PET-MAD-S 1.6 (machine-learned potential) gives BaPtPdIn2 in P4/nmm a volume of the unit cell (Z = 2) of 245.6 Å³ and a volume per atom of 24.56 Å³.

r2SCAN+rVV10 predicts that Na3Li(C2O4)2 in P1 has a unit-cell volume (16 atoms) of 174.1 Å³.

r2SCAN+rVV10 predicts that Ba2Sr2Sb3 in C2/m has a cell volume of 1135 Å³ and a number of formula units Z of 4.

DFT-r2SCAN gives Mn2PtNi9 in Cmmm a unit cell volume of 275.8 Å³ and a number of atoms in the cell of 24.

DFT-HSE06 predicts that CaSe2 in Pnnm has a unit-cell volume (6 atoms) of 175.9 Å³.

MACE-MPA-0 (machine-learned potential) predicts that CoNi2Ge4 in R-3m has a unit-cell volume (hexagonal axes, Z = 3) of 310.5 Å³ and a volume per atom of 14.79 Å³.

PET-OMat-S (machine-learned potential) predicts that CePdSb in P63/mmc has a unit cell volume (6 atoms) of 148.0 Å³ and a volume per atom of 24.66 Å³.

DFT-r2SCAN gives BeHg3STe3 in R3m a volume of the unit cell (hexagonal axes) of 715.9 Å³ and a number of formula units Z of 3.

PET-OMat-S (machine-learned potential) predicts that MnZnTe2 in R3m (remark: not the ground state) has a cell volume (hexagonal axes, 12 atoms) of 370.4 Å³.

DFT-r2SCAN gives Lu4Co2NiZn in R-3m a cell volume (hexagonal axes) of 429.1 Å³ and a number of formula units Z of 3.

DFT-r2SCAN gives CoRuP in Pnma a cell volume of 139.2 Å³, a number of atoms in the cell of 12 and a volume per atom of 11.60 Å³.

DFT-r2SCAN predicts that ZrCoGe in P4/nmm has a unit cell volume (6 atoms) of 95.64 Å³.

PET-OMat-S+D3(BJ) (machine-learned potential) gives Y4N2STe2 in C2/m a unit cell volume (Z = 2) of 417.3 Å³.

DFT-r2SCAN gives BeWN2 in R3m a unit cell volume (hexagonal axes) of 106.4 Å³, a number of atoms in the cell of 12 and a volume per atom of 8.870 Å³.

DFT-r2SCAN predicts that Ca6Ni2Cu in Immm has a unit-cell volume (36 atoms) of 994.3 Å³.

DFT-PBE gives TaWCr2N2 in P4mm (remark: doubtful) a cell volume V of 65.99 Å³ and a number of formula units Z of 1.

SG4 gives Pt in Cmcm a unit cell volume (4 atoms) of 60.30 Å³.

DFT-r2SCAN predicts that Dy3Ni6Al2 in Im-3m has a unit cell volume of 692.6 Å³, a number of formula units Z of 4 and a volume per atom of 15.74 Å³.

DFT-HSE06 gives Be2Zn3S2Se3 in R3m a conventional cell volume (hexagonal axes, 30 atoms) of 584.2 Å³.

DFT-r2SCAN predicts that Rb2Na(O2)4 in C2/m has a cell volume (Z = 2) of 378.4 Å³.

BLYP predicts that AuAlSeTe in R3m has a unit cell volume (hexagonal axes, Z = 3) of 387.9 Å³.

PET-OMAD-S (machine-learned potential) predicts that HgZnSeTe in R3m has a volume of the unit cell (hexagonal axes) of 339.9 Å³ and a number of formula units Z of 3.

r2SCAN+rVV10 predicts that Sc3RuLiAg in I4/mmm has a cell volume V of 445.7 Å³ and a number of formula units Z of 4.

DFT-PBEsol gives CuCo3Au3In3 in P3m1 a volume of the conventional unit cell (Z = 1) of 165.9 Å³.